Computed values

According to GGA-PBEsol, trigonal Br₆CaSbTl (space group No. 149) has a hole mass (harmonic mean over directions) of 1.263 m_e, a shear modulus (Hill average) of 4.99 GPa, a Young's modulus (Hill average) of 13.48 GPa, an elastic constant C11 of 27.69 GPa and an elastic constant C12 of 17.26 GPa. According to r²SCAN, rhombohedral Br₆GeLi₂Sn (space group No. 146) (remark: doubtful: this method may have relaxed the cell to another structure than the given one) has a hole mass (harmonic mean over directions) of 1.345 m_e. At the EV93 level, Ba6SSe3Te2 (space group C2/m) shows a hole mass (harmonic mean over directions) of 0.572 m_e. At the GLLB-SC level, orthorhombic tridymite (silica) (space group No. 20) (+1.8% [001]/[100] shear strain) (remark: doubtful) shows a hole mass (harmonic mean over directions) of 2.908 m_e. According to vdW-DF2, orthorhombic AsCl₂H₅ (space group No. 44) (remark: doubtful) has a hole mass (harmonic mean over directions) of 3.513 m_e. According to r²SCAN, LuTaS4 (space group P2/c) has a hole mass (harmonic mean over directions) of 0.474 m_e. According to r²SCAN, Zn2TeSe (space group P-4m2) has a hole mass (harmonic mean over directions) of 0.259 m_e. At the r²SCAN level, cubic Co₃IrNb₄Pb₄ (space group No. 215) (remark: doubtful) shows a hole mass (harmonic mean over directions) of 1.293 m_e. At the LDA level, monoclinic CaCdMgSb₂ (space group No. 8) shows a hole mass (harmonic mean over directions) of 0.170 m_e and an energy of mixing from CaMg2Sb2 and CaCd2Sb2 in the P-3m1 structure of -11.91 meV/atom. According to TASK, trigonal CsF₆LaPb (space group No. 143) has a hole mass (harmonic mean over directions) of 3.584 m_e. At the N12 level, hexagonal CuLu₃Se₇Si (space group No. 173) (using the La₃CuSiSe₇ cell parameters) shows a hole mass (harmonic mean over directions) of 0.931 m_e. According to r²SCAN, rhombohedral FeHf₂LiO₆ (space group No. 146) (remark: doubtful) has a hole mass (harmonic mean over directions) of 2.925 m_e. According to LDA, monoclinic scandium oxybromide (space group No. 12) (using the ScOI cell parameters) (remark: doubtful) has a hole mass (harmonic mean over directions) of 1.323 m_e. At the rSCAN level, OsO4 (space group I-42m) (at 2 GPa) (remark: doubtful) shows a hole mass (harmonic mean over directions) of 4.312 m_e. According to PBEsol+D3(BJ), orthorhombic CH₂ClI (space group No. 33) (pressure: 2 GPa) has a hole mass (harmonic mean over directions) of 1.751 m_e. According to r²SCAN, In2BrCl (space group Pmmn) (2 + 2 superlattice) (remark: doubtful) has a hole mass (harmonic mean over directions) of 0.274 m_e. According to r2SCAN+D3(BJ), B2Se2ClF (space group Amm2) has a hole mass (harmonic mean over directions) of 0.805 m_e, a highest zone-centre vibration of the computed cell of 1340 cm⁻¹ and an energy of mixing from BSeF and BSeCl in the Amm2 structure of -1.380 meV/atom. According to GFN1-xTB (tight binding), monoclinic Ge₄Si₃ (space group No. 12) (pressure: 2 GPa) has a hole mass (harmonic mean over directions) of 0.170 m_e. According to TM, tetragonal Al₂SSe₂ (space group No. 109) (pressure: 4 GPa) has a hole mass (harmonic mean over directions) of 0.436 m_e. According to AK13, monoclinic Ag₂AuF₆K₃ (space group No. 12) (remark: doubtful) has a hole mass (harmonic mean over directions) of 8.283 m_e. At the EV93 level, trigonal GeS₇Sb₄ (space group No. 164) (biaxially strained by +1.5% in the (0001) plane) shows a hole mass (harmonic mean over directions) of 0.469 m_e. At the PBEsol+D3(BJ) level, rhombohedral As₄Ga₄MgSe (space group No. 160) shows a hole mass (harmonic mean over directions) of 0.116 m_e. According to GGA-PBEsol, GaVO4 (space group Cmcm) has a hole mass (harmonic mean over directions) of 1.757 m_e, a shear modulus (Hill average) of 58.71 GPa, a Young's modulus (Hill average) of 148.2 GPa, a Poisson's ratio (Hill average) of 0.262 and a longitudinal speed of sound in a polycrystal of 6.396 km/s. At the r²SCAN level, cubic F₆HgRb₂Zn (space group No. 225) (remark: doubtful) shows a hole mass (harmonic mean over directions) of 0.965 m_e. At the PBEsol+D3 level, orthorhombic La₂OS₂ (space group No. 36) shows a hole mass (harmonic mean over directions) of 1.311 m_e. At the HSE06+D3(BJ) level, monoclinic Al₂In₂S₃Te₃ (space group No. 8) shows a hole mass (harmonic mean over directions) of 0.424 m_e and a highest zone-centre vibration of the computed cell of 472.1 cm⁻¹. According to r²SCAN, Sr2MgP2 (space group Cmc21) has a hole mass (harmonic mean over directions) of 0.640 m_e, a shear modulus (Hill average) of 31.00 GPa, a Young's modulus (Hill average) of 76.40 GPa, a Poisson's ratio (Hill average) of 0.232, a longitudinal speed of sound in a polycrystal of 5.251 km/s and a transverse speed of sound in a polycrystal of 3.102 km/s. At the r²SCAN level, monoclinic Ge₂O₇SrZr (space group No. 5) shows a hole mass (harmonic mean over directions) of 2.155 m_e. At the MS0 level, trigonal strontium metatantalate (space group No. 162) (+2.4% equibiaxial strain in (101̄0), other strain components zero) (remark: doubtful) shows a hole mass (harmonic mean over directions) of 4.925 m_e. According to PBEsol+SOC, anti-Ruddlesden-Popper Sr4Sb2O (space group I4/mmm) has a hole mass (harmonic mean over directions) of 0.236 m_e. At the GGA-PBEsol level, monoclinic AgHgKS₂ (space group No. 12) (biaxially strained by -1.5% in the (010) plane) (remark: doubtful) shows a hole mass (harmonic mean over directions) of 0.201 m_e. According to r2SCAN+D3(BJ), β-krypton difluoride (pressure: 4 GPa) has a hole mass (harmonic mean over directions) of 1.661 m_e.